tetragonal Zr2Pd2CuAuIn2 (P-4m2, tetragonal) was studied in r2SCAN, where its shear modulus equals 36.0 GPa, its elastic modulus equals 99.7 GPa, its negative ratio of transverse to axial strain equals 0.38, its mass per unit volume equals 10.3 g/cm3, its modulus of hydrostatic compression equals 142 GPa and its A^U equals 4.1.

hexagonal niobium monosulfide (P-6m2, hexagonal) was studied in r2SCAN, where its shear modulus equals 106 GPa, its elastic modulus equals 267 GPa, its negative ratio of transverse to axial strain equals 0.26, its mass per unit volume equals 6.64 g/cm3, its modulus of hydrostatic compression equals 188 GPa and its A^U equals 0.10.

orthorhombic BaMoON2 (C2221, orthorhombic) was studied in r2SCAN, where its shear modulus equals 64.4 GPa, its elastic modulus equals 163 GPa, its negative ratio of transverse to axial strain equals 0.27, its mass per unit volume equals 6.41 g/cm3, its modulus of hydrostatic compression equals 113 GPa and its A^U equals 0.34.

Within r2SCAN, tetragonal scandium nickel iridium silicide ScNiIrSi3 (I4/mmm, tetragonal) is found to have a shear modulus of 96 GPa and an elastic modulus of 241 GPa.

Within r2SCAN, Sc10Ge4N3 (I4/mmm) is found to have a shear modulus of 74.2 GPa, an elastic modulus of 183 GPa, a negative ratio of transverse to axial strain of 0.23, a mass per unit volume of 4.44 g/cm3, a modulus of hydrostatic compression of 113 GPa and an A^U of 0.19.

inverse spinel MgGa2O4 (Imma) was studied in r²SCAN+U, where its shear modulus equals 101 GPa and its elastic modulus equals 259 GPa.

Within r2SCAN, tetragonal Rh-Pd compound RhPd4 (I4/m, tetragonal) is found to have a shear modulus of 79 GPa and an elastic modulus of 209 GPa.

Na3AlP2 (Ibam) was studied in r2SCAN, where its shear modulus equals 18 GPa and its elastic modulus equals 45 GPa.

Within r²SCAN+rVV10, Ta2OTe4Br10 (P-1) is found to have a shear modulus of 7.4 GPa, an elastic modulus of 19.4 GPa, a negative ratio of transverse to axial strain of 0.32, a mass per unit volume of 5.30 g/cm3, a modulus of hydrostatic compression of 16.2 GPa and an A^U of 2.3.

monoclinic K3Pr(PO4)2 (P21/m, monoclinic) was studied in r2SCAN, where its shear modulus equals 24.6 GPa, its elastic modulus equals 64.5 GPa, its negative ratio of transverse to axial strain equals 0.31, its mass per unit volume equals 3.68 g/cm3, its modulus of hydrostatic compression equals 56.0 GPa and its A^U equals 1.9.

orthorhombic Sc-Hf-Bi compound Sc3HfBi4 (Cmmm, orthorhombic) was studied in r²SCAN+rVV10, where its shear modulus equals 40.7 GPa, its elastic modulus equals 103 GPa, its negative ratio of transverse to axial strain equals 0.26, its mass per unit volume equals 9.02 g/cm3, its modulus of hydrostatic compression equals 72.3 GPa and its A^U equals 1.3.

trigonal Nb-Fe-Al compound Nb3Fe8Al (P3m1, trigonal) was studied in r2SCAN, where its shear modulus equals 86.5 GPa, its elastic modulus equals 220 GPa, its negative ratio of transverse to axial strain equals 0.27, its mass per unit volume equals 7.79 g/cm3, its modulus of hydrostatic compression equals 162 GPa and its A^U equals 0.14.

Within r²SCAN+rVV10, NbV3Te8 (Cm) is found to have a shear modulus of 15.8 GPa, an elastic modulus of 40.4 GPa, a negative ratio of transverse to axial strain of 0.28, a mass per unit volume of 6.49 g/cm3, a modulus of hydrostatic compression of 27.5 GPa and an A^U of 1.3.

Within r2SCAN, tetragonal scandium nickel phosphide ScNi5P (P4/mmm, tetragonal) is found to have a shear modulus of 75.7 GPa, an elastic modulus of 199 GPa, a negative ratio of transverse to axial strain of 0.32, a mass per unit volume of 7.28 g/cm3, a modulus of hydrostatic compression of 179 GPa and an A^U of 0.19.

Within r2SCAN, orthorhombic Y-Pt compound Y2Pt (Pnma, orthorhombic) is found to have a shear modulus of 24.2 GPa, an elastic modulus of 65.5 GPa, a negative ratio of transverse to axial strain of 0.35, a mass per unit volume of 8.20 g/cm3, a modulus of hydrostatic compression of 73.7 GPa and an A^U of 0.40.

cubic potassium barium bromide K6BaBr8 (Fm-3m, cubic) was studied in r²SCAN+rVV10, where its shear modulus equals 7.5 GPa, its elastic modulus equals 19.1 GPa, its negative ratio of transverse to axial strain equals 0.27, its mass per unit volume equals 2.96 g/cm3, its modulus of hydrostatic compression equals 13.7 GPa and its A^U equals 1.7.

Within r2SCAN, rhombohedral Sr-In compound Sr5In9 (R-3m, rhombohedral) is found to have a shear modulus of 21.4 GPa, an elastic modulus of 53.9 GPa, a negative ratio of transverse to axial strain of 0.26, a mass per unit volume of 5.77 g/cm3, a modulus of hydrostatic compression of 37.8 GPa and an A^U of 0.48.

trigonal YCrTeO6 (P-31c, trigonal) was studied in r²SCAN+U, where its shear modulus equals 79.7 GPa, its elastic modulus equals 205 GPa, its negative ratio of transverse to axial strain equals 0.29, its mass per unit volume equals 5.48 g/cm3, its modulus of hydrostatic compression equals 157 GPa and its A^U equals 0.44.

Within r2SCAN, cubic Hf-Ir-Pd-In compound HfIrPdIn (F-43m, cubic) is found to have a shear modulus of 38.3 GPa, an elastic modulus of 108 GPa, a negative ratio of transverse to axial strain of 0.40, a mass per unit volume of 14.2 g/cm3, a modulus of hydrostatic compression of 187 GPa and an A^U of 7.2.

CrSnO4 (C2/m) was studied in r²SCAN+U, where its shear modulus equals 106 GPa, its elastic modulus equals 272 GPa, its negative ratio of transverse to axial strain equals 0.29, its mass per unit volume equals 5.99 g/cm3, its modulus of hydrostatic compression equals 207 GPa and its A^U equals 2.0.

Within r2SCAN, tetragonal Rh-In-Ga compound Rh5InGa4 (P4/mmm, tetragonal) is found to have a shear modulus of 81.2 GPa, an elastic modulus of 214 GPa, a negative ratio of transverse to axial strain of 0.32, a mass per unit volume of 10.7 g/cm3, a modulus of hydrostatic compression of 198 GPa and an A^U of 0.10.

monoclinic Cu3GeTa2NbO11 (C2/c, monoclinic) was studied in r²SCAN+U, where its shear modulus equals 96 GPa and its elastic modulus equals 253 GPa.

Within r2SCAN, hexagonal molybdenum nickel phosphide MoNiP2 (P63/mmc, hexagonal) is found to have a shear modulus of 117 GPa and an elastic modulus of 294 GPa.

tetragonal AgMg2(PO4)2 (I4cm, tetragonal) was studied in r2SCAN, where its shear modulus equals 29 GPa and its elastic modulus equals 77 GPa.

Within r2SCAN, hexagonal Hf-Ni-Al compound Hf6NiAl2 (P-62m, hexagonal) is found to have a shear modulus of 75 GPa and an elastic modulus of 187 GPa.

orthorhombic V-W-Mo compound VW4Mo3 (Immm, orthorhombic) was studied in r2SCAN, where its shear modulus equals 136 GPa, its elastic modulus equals 352 GPa, its negative ratio of transverse to axial strain equals 0.30, its mass per unit volume equals 14.4 g/cm3, its modulus of hydrostatic compression equals 288 GPa and its A^U equals 0.14.

Within r2SCAN, Nb2N (Pnnm) is found to have a shear modulus of 131 GPa, an elastic modulus of 338 GPa, a negative ratio of transverse to axial strain of 0.29, a mass per unit volume of 8.22 g/cm3, a modulus of hydrostatic compression of 264 GPa and an A^U of 0.08. As measured, Nb2N (phase not stated) has a density of 8.231 g/cm³ (X-ray density).

orthorhombic calcium nickel gallium carbide Ca2Ni2GaC (Immm, orthorhombic) was studied in r2SCAN, where its shear modulus equals 38.7 GPa, its elastic modulus equals 100 GPa, its negative ratio of transverse to axial strain equals 0.30, its mass per unit volume equals 4.34 g/cm3, its modulus of hydrostatic compression equals 77.2 GPa and its A^U equals 2.0.

Within r2SCAN, orthorhombic scandium nickel germanide Sc9Ni5Ge8 (Immm, orthorhombic) is found to have a shear modulus of 61 GPa.

Within r²SCAN+U+rVV10, triclinic Ni4ScSb3O12 (P1, triclinic) is found to have a shear modulus of 79 GPa and an elastic modulus of 200 GPa.

SrAgIn2Sn (I4mm) was studied in r2SCAN, where its shear modulus equals 23.4 GPa, its elastic modulus equals 60.7 GPa, its negative ratio of transverse to axial strain equals 0.30, its mass per unit volume equals 6.68 g/cm3, its modulus of hydrostatic compression equals 49.3 GPa and its A^U equals 0.27.

Within r2SCAN, NaY(PO4)F (C2/m) is found to have a shear modulus of 50.9 GPa, an elastic modulus of 133 GPa, a negative ratio of transverse to axial strain of 0.31, a mass per unit volume of 3.90 g/cm3, a modulus of hydrostatic compression of 114 GPa and an A^U of 1.9.